Q: What does r²SCAN give for half-Heusler NiZrSb?
A: The ε″ (interband, 3 eV) is 18 and the ε″ (interband, 5 eV) is 13.

Q: What does r²SCAN give for PbPdEr [P-62m]?
A: The ε″ (interband, 0.5 eV) is 17, the ε″ (interband, 0.75 eV) is 27, the ε″ (interband, 1 eV) is 44, the ε″ (interband, 1.25 eV) is 30, the ε″ (interband, 1.5 eV) is 23 and the ε″ (interband, 2 eV) is 23.

Task: estimate the r²SCAN result for TbAs [Fm-3m].
Answer: ε″ (interband, 0.5 eV) 1.3, ε″ (interband, 0.75 eV) 2.2, ε″ (interband, 1 eV) 9.6, ε″ (interband, 1.25 eV) 11, ε″ (interband, 1.5 eV) 13 and ε″ (interband, 2 eV) 10

Task: estimate the r²SCAN result for Zn12NbHf3 [P4/mmm].
Answer: ε″ (interband, 0.5 eV) 43, ε″ (interband, 0.75 eV) 29, ε″ (interband, 1 eV) 25, ε″ (interband, 1.25 eV) 25, ε″ (interband, 1.5 eV) 20 and ε″ (interband, 2 eV) 12

Q: What does r²SCAN give for YCu2Al2 [I4/mmm]?
A: The ε″ (interband, 0.5 eV) is 34, the ε″ (interband, 0.75 eV) is 32, the ε″ (interband, 1 eV) is 30, the ε″ (interband, 1.25 eV) is 25, the ε″ (interband, 1.5 eV) is 14 and the ε″ (interband, 2 eV) is 10.

Q: What does r²SCAN give for Tl5Nd3 [Cmcm]?
A: The ε″ (interband, 3 eV) is 15 and the ε″ (interband, 5 eV) is 6.9.

Task: estimate the r2SCAN+rVV10 result for Bi8Au3Ni [R-3].
Answer: ε″ (interband, 0.5 eV) 67, ε″ (interband, 0.75 eV) 60, ε″ (interband, 1 eV) 64, ε″ (interband, 1.25 eV) 50, ε″ (interband, 1.5 eV) 44 and ε″ (interband, 2 eV) 30

Task: estimate the r²SCAN result for Co2MnV [P4/mmm].
Answer: ε″ (interband, 0.5 eV) 34, ε″ (interband, 0.75 eV) 40, ε″ (interband, 1 eV) 35, ε″ (interband, 1.25 eV) 33, ε″ (interband, 1.5 eV) 36 and ε″ (interband, 2 eV) 36

Q: What does r²SCAN give for InCo2MnC [P4/mmm]?
A: The ε″ (interband, 3 eV) is 12 and the ε″ (interband, 5 eV) is 11.

Q: What does r²SCAN give for U2RhC2 [I4/mmm]?
A: The ε″ (interband, 0.5 eV) is 49, the ε″ (interband, 0.75 eV) is 45, the ε″ (interband, 1 eV) is 35, the ε″ (interband, 1.25 eV) is 31, the ε″ (interband, 1.5 eV) is 22 and the ε″ (interband, 2 eV) is 20.

Task: estimate the r²SCAN result for Al2Ag2Ca [I4/mmm].
Answer: ε″ (interband, 0.5 eV) 52, ε″ (interband, 0.75 eV) 27, ε″ (interband, 1 eV) 23, ε″ (interband, 1.25 eV) 24, ε″ (interband, 1.5 eV) 13 and ε″ (interband, 2 eV) 14

Q: What does r²SCAN give for Zr4AsN3 [P63/mmc]?
A: The ε″ (interband, 3 eV) is 5.3 and the ε″ (interband, 5 eV) is 6.7.

Task: estimate the r²SCAN result for Sc8SiSe4S3 [R-3m].
Answer: ε″ (interband, 3 eV) 4.4 and ε″ (interband, 5 eV) 8.1

Task: estimate the r2SCAN+rVV10 result for CaIn2Bi3 [C2/c].
Answer: ε″ (interband, 3 eV) 10 and ε″ (interband, 5 eV) 4.5

Q: What does r²SCAN give for SnRh8Sb2 [Immm]?
A: The ε″ (interband, 0.5 eV) is 64, the ε″ (interband, 0.75 eV) is 65, the ε″ (interband, 1 eV) is 60, the ε″ (interband, 1.25 eV) is 56, the ε″ (interband, 1.5 eV) is 48 and the ε″ (interband, 2 eV) is 31.

Q: What does r²SCAN give for Zr8Sc [I4/mmm]?
A: The ε″ (interband, 0.5 eV) is 54, the ε″ (interband, 0.75 eV) is 36, the ε″ (interband, 1 eV) is 37, the ε″ (interband, 1.25 eV) is 30, the ε″ (interband, 1.5 eV) is 24 and the ε″ (interband, 2 eV) is 17.